With r²SCAN shifted to the HSE06 gap + spin-orbit coupling, we obtain for KH2At (space group P21/m) a refractive index n (λ → ∞) of 1.72, a clamped-ion dielectric permittivity ε(∞) of 2.95, a real part of the complex refractive index at 589 nm of 1.78, a long-wavelength birefringence of 0.052, a birefringence at 589 nm of 0.058 and an Abbe coefficient of 16.
With r²SCAN+rVV10 shifted to the HSE06 gap, we obtain for monoclinic Na₂H₂P₂O₇·6H₂O (space group C2/c, No. 15) a refractive index n (λ → ∞) of 1.48, a clamped-ion dielectric permittivity ε(∞) of 2.19, a real part of the complex refractive index at 589 nm of 1.49, a long-wavelength birefringence of 0.015, a birefringence at 589 nm of 0.015 and an Abbe coefficient of 87. Experimentally, Na2H2P2O7(H2O)6 (phase not stated) has a refractive index of 1.4645 (at 589 nm, anisotropic crystal).
Calculations on triclinic Rb₂NaNpF₆ (space group P1̄, No. 2) with r²SCAN shifted to the HSE06 gap yield a refractive index n (λ → ∞) of 1.49, a clamped-ion dielectric permittivity ε(∞) of 2.21, a real part of the complex refractive index at 589 nm of 1.50, a long-wavelength birefringence of 0.032, a birefringence at 589 nm of 0.040 and a direct absorption edge (α = 1 μm⁻¹) of 4.42 eV.
Calculations on Tl2MnTi2S6 (space group C2/m) with r²SCAN shifted to the HSE06 gap yield a refractive index n (λ → ∞) of 3.25, a clamped-ion dielectric permittivity ε(∞) of 10.6, a real part of the complex refractive index at 589 nm of 3.16, a long-wavelength birefringence of 0.232, a birefringence at 589 nm of 0.827 and a direct absorption edge (α = 1 μm⁻¹) of 1.34 eV.
With r²SCAN+rVV10 shifted to the HSE06 gap, we obtain for tetragonal KNaTl₂Br₈ (space group I4̄, No. 82) a refractive index n (λ → ∞) of 2.00, a clamped-ion dielectric permittivity ε(∞) of 4.00, a real part of the complex refractive index at 589 nm of 2.15, a long-wavelength birefringence of 0.077, a birefringence at 589 nm of 0.106 and a direct absorption edge (α = 1 μm⁻¹) of 2.55 eV.
Calculations on rhombohedral NiSiF₆·6H₂O (space group R3̄, No. 148) with r²SCAN+U+rVV10 shifted to the HSE06 gap yield a refractive index n (λ → ∞) of 1.43, a clamped-ion dielectric permittivity ε(∞) of 2.04, a real part of the complex refractive index at 589 nm of 1.44, a long-wavelength birefringence of 0.013, a birefringence at 589 nm of 0.013 and an Abbe coefficient of 96. As measured, it has a refractive index of 1.395 (single crystal, at 486 nm, in the basal plane).
With r²SCAN shifted to the HSE06 gap, we obtain for triclinic (NH₄)₂In₂B₂P₄O₁₆(OH)₂ (space group P1̄, No. 2) a refractive index n (λ → ∞) of 1.59, a clamped-ion dielectric permittivity ε(∞) of 2.53, a real part of the complex refractive index at 589 nm of 1.60, a long-wavelength birefringence of 0.020, a birefringence at 589 nm of 0.020 and an Abbe coefficient of 79.
With r²SCAN shifted to the HSE06 gap, we obtain for triclinic Sr₄Hf₃TiO₁₂ (space group P1̄, No. 2) a refractive index n (λ → ∞) of 2.01, a clamped-ion dielectric permittivity ε(∞) of 4.06, a real part of the complex refractive index at 589 nm of 2.06, a long-wavelength birefringence of 0.014, a birefringence at 589 nm of 0.015 and an Abbe coefficient of 33.
Calculations on rhombohedral NbHS₂ (space group R3m, No. 160) with r²SCAN+rVV10 shifted to the HSE06 gap yield a refractive index n (λ → ∞) of 3.12, a clamped-ion dielectric permittivity ε(∞) of 9.73, a real part of the complex refractive index at 589 nm of 3.44, a long-wavelength birefringence of 0.374, a birefringence at 589 nm of 0.521 and a direct absorption edge (α = 1 μm⁻¹) of 2.75 eV.
Calculations on monoclinic Li₂VO₂F₂ (space group Cm, No. 8) with r²SCAN+U shifted to the HSE06 gap yield a refractive index n (λ → ∞) of 1.85, a clamped-ion dielectric permittivity ε(∞) of 3.42, a real part of the complex refractive index at 589 nm of 1.94, a long-wavelength birefringence of 0.100, a birefringence at 589 nm of 0.176 and a direct absorption edge (α = 1 μm⁻¹) of 2.72 eV.
With r²SCAN+rVV10 shifted to the HSE06 gap, we obtain for C6H8CdN6O6 (space group P21/c) a refractive index n (λ → ∞) of 1.67, a clamped-ion dielectric permittivity ε(∞) of 2.79, a real part of the complex refractive index at 589 nm of 1.69, a long-wavelength birefringence of 0.310, a birefringence at 589 nm of 0.330 and an Abbe coefficient of 41.
With r²SCAN+rVV10 shifted to the HSE06 gap, we obtain for tetragonal Cs₂AgPdBr₅ (space group P4/mmm, No. 123) a refractive index n (λ → ∞) of 2.13, a clamped-ion dielectric permittivity ε(∞) of 4.56, a real part of the complex refractive index at 589 nm of 2.49, a long-wavelength birefringence of 0.362, a birefringence at 589 nm of 0.704 and a direct absorption edge (α = 1 μm⁻¹) of 2.24 eV.
With r²SCAN shifted to the HSE06 gap, we obtain for tetragonal ZrSiO₄ (space group I4₁/amd, No. 141) a refractive index n (λ → ∞) of 1.89, a clamped-ion dielectric permittivity ε(∞) of 3.57, a real part of the complex refractive index at 589 nm of 1.91, a long-wavelength birefringence of 0.058, a birefringence at 589 nm of 0.059 and an Abbe coefficient of 51. In the lab, it shows a refractive index of 1.923 (zircon, at 589.3 nm, 293 K), an electronic permittivity of 3.84 (zircon, at optical frequencies, approximate) and a size of the birefringence of 0.06 (zircon, at 589 nm, uniaxial positive).
With r²SCAN shifted to the HSE06 gap, we obtain for LiTaIrAl (space group F-43m) a refractive index n (λ → ∞) of 4.09, a clamped-ion dielectric permittivity ε(∞) of 16.7, a real part of the complex refractive index at 589 nm of 6.05, a direct absorption edge (α = 1 μm⁻¹) of 2.06 eV, a theoretical absorption edge offset above E_g of 1.00 eV and a direct absorption edge (α = 10 μm⁻¹) of 2.13 eV.
Calculations on orthorhombic ErVO₃ (space group Pnma, No. 62) with r²SCAN+U shifted to the HSE06 gap yield a refractive index n (λ → ∞) of 2.12, a clamped-ion dielectric permittivity ε(∞) of 4.50 and a real part of the complex refractive index at 589 nm of 2.18.
Calculations on K3MnO3 (space group P21/c) with r²SCAN+U shifted to the HSE06 gap yield a refractive index n (λ → ∞) of 1.75, a clamped-ion dielectric permittivity ε(∞) of 3.06, a real part of the complex refractive index at 589 nm of 1.80, a long-wavelength birefringence of 0.144, a birefringence at 589 nm of 0.175 and an Abbe coefficient of 18.
With r²SCAN shifted to the HSE06 gap + spin-orbit coupling, we obtain for rhombohedral KBiS₂ (space group R3̄m, No. 166) a refractive index n (λ → ∞) of 2.86, a clamped-ion dielectric permittivity ε(∞) of 8.16, a real part of the complex refractive index at 589 nm of 3.57, a long-wavelength birefringence of 0.309, a birefringence at 589 nm of 0.706 and a direct absorption edge (α = 1 μm⁻¹) of 1.94 eV.
Calculations on triclinic Y₃AgO₆ (space group P1̄, No. 2) with r²SCAN shifted to the HSE06 gap yield a refractive index n (λ → ∞) of 2.21, a clamped-ion dielectric permittivity ε(∞) of 4.87, a real part of the complex refractive index at 589 nm of 2.36, a long-wavelength birefringence of 0.442, a birefringence at 589 nm of 0.611 and a direct absorption edge (α = 1 μm⁻¹) of 2.68 eV.
With r²SCAN shifted to the HSE06 gap, we obtain for cubic Li₆RuH₈ (space group Fm3̄m, No. 225) a refractive index n (λ → ∞) of 1.95, a clamped-ion dielectric permittivity ε(∞) of 3.82, a real part of the complex refractive index at 589 nm of 2.02, a direct absorption edge (α = 1 μm⁻¹) of 3.22 eV, a theoretical absorption edge offset above E_g of 0.60 eV and a direct absorption edge (α = 10 μm⁻¹) of 4.67 eV.
With r²SCAN+rVV10 shifted to the HSE06 gap, we obtain for monoclinic Rb₃Dy₂YS₆ (space group C2/m, No. 12) a refractive index n (λ → ∞) of 2.15, a clamped-ion dielectric permittivity ε(∞) of 4.60, a real part of the complex refractive index at 589 nm of 2.24, a long-wavelength birefringence of 0.083, a birefringence at 589 nm of 0.105 and an Abbe coefficient of 16.
With r²SCAN+rVV10 shifted to the HSE06 gap, we obtain for monoclinic TlAgPu₂Br₈ (space group P2/m, No. 10) a refractive index n (λ → ∞) of 1.92, a clamped-ion dielectric permittivity ε(∞) of 3.67, a real part of the complex refractive index at 589 nm of 1.97, a long-wavelength birefringence of 0.104, a birefringence at 589 nm of 0.122 and an Abbe coefficient of 23.
Calculations on tetragonal Zn₂SnS₄ (space group I4̄2m, No. 121) with r²SCAN shifted to the HSE06 gap yield a refractive index n (λ → ∞) of 2.37, a clamped-ion dielectric permittivity ε(∞) of 5.62, a real part of the complex refractive index at 589 nm of 2.51, a long-wavelength birefringence of 0.007, a birefringence at 589 nm of 0.007 and an Abbe coefficient of 11.
Calculations on monoclinic C₁₄H₂₀N₂O₂ (space group P2₁/c, No. 14) with r²SCAN+rVV10 shifted to the HSE06 gap yield a refractive index n (λ → ∞) of 1.73, a clamped-ion dielectric permittivity ε(∞) of 2.99, a real part of the complex refractive index at 589 nm of 1.77, a long-wavelength birefringence of 0.154, a birefringence at 589 nm of 0.183 and an Abbe coefficient of 24.
With r²SCAN shifted to the HSE06 gap, we obtain for orthorhombic YZr₅Si₅O₂₀(PO₄) (space group C222, No. 21) a refractive index n (λ → ∞) of 1.86, a clamped-ion dielectric permittivity ε(∞) of 3.48, a real part of the complex refractive index at 589 nm of 1.89, a long-wavelength birefringence of 0.076, a birefringence at 589 nm of 0.079 and an Abbe coefficient of 52.